Simulation summary

[r2SCAN shifted to the HSE06 gap + spin-orbit coupling] K2Bi(CO3)(PO4) in P21/m: RI at 589 nm (vibration direction 34° from a) = 1.68, nb(589 nm) = 1.70, n at 589 nm along the indicatrix axis 35° from the crystallographic c axis = 1.74
[WC] LuAlB2O6 in R-3: atomic volume = 9.5 Å³/atom
[r2SCAN meta-GGA] Pd2AuIn2 in Cmc21: real part of the dielectric function at 633 nm = -7.6, dielectric loss factor ε″ at 633 nm wavelength = 14
[r2SCAN + spin-orbit coupling] GaAl2N3 in Cc, hole carriers: Seebeck coefficient at 300 K and a carrier concentration of 1e+18 cm⁻³ = 708 μV/K, Seebeck coefficient at 300 K and a carrier concentration of 1e+19 cm⁻³ = 510 μV/K, Seebeck coefficient at 300 K and a carrier concentration of 1e+20 cm⁻³ = 314 μV/K, Seebeck coefficient at 300 K and a carrier concentration of 1e+21 cm⁻³ = 133 μV/K
[PET-MAD-S 1.6 (machine-learned potential)] V4WC4N in R-3m: bulk modulus = 275 GPa
[r2SCAN meta-GGA] Nb2W3Mo in Imma: DOS(EF) (with SOC) = 0.43 per eV per atom
[r2SCAN+rVV10] BiMnSe2Br in C2/m: E above hull = 0.0 meV atom⁻¹, atomization energy per atom = 3.36 eV atom⁻¹, density = 6.50 g/cc, formation enthalpy with spin-orbit coupling = -0.730 eV atom⁻¹
[r2SCAN+rVV10 with HSE06 band edges] Fm-3m Au(110) on Pbca ZnSb(001), fit 4 (remark: this method failed a lab check: a barrier's change between two metals on one substrate): φBn = 0.565 eV, φBp = 0.0990 eV